r2SCAN meta-GGA gives RuCa₂H₆ (Fm3̄m) an electron Frohlich coupling of 2.15, an electron polaron binding of 97 meV, an electron polaron mass of 1.1 m_e, a hole Frohlich coupling of 9.85 and a mean longitudinal polar phonon of 44 meV. r2SCAN+rVV10 and r2SCAN predicts that AlOCl (Pmmn) has an electron Frohlich coupling of 1.51, an electron polaron binding of 116 meV, an electron polaron mass of 0.52 m_e, a hole Frohlich coupling of 3.94 and a hole polaron binding of 312 meV. r2SCAN+rVV10 and r2SCAN gives Ca(SCN)₂·2H₂O (Pnma) an electron Frohlich coupling of 6.59, a hole Frohlich coupling of 7.18 and a mean longitudinal polar phonon of 36 meV. r2SCAN meta-GGA predicts that Ga2O3 (Pbcn) has an electron Frohlich coupling of 1.13, an electron polaron binding of 90 meV, an electron polaron mass of 0.29 m_e and a mean longitudinal polar phonon of 78 meV. r2SCAN+rVV10 and r2SCAN gives GaKCl₄ (Pnna) an electron Frohlich coupling of 3.24, an electron polaron binding of 77 meV, an electron polaron mass of 1.1 m_e, a hole Frohlich coupling of 7.63 and a mean longitudinal polar phonon of 23 meV. r2SCAN meta-GGA predicts that Na₄TeO₅ (P1̄) has an electron Frohlich coupling of 3.61, an electron polaron binding of 151 meV, an electron polaron mass of 1.0 m_e, a hole Frohlich coupling of 18.1 and a mean longitudinal polar phonon of 40 meV.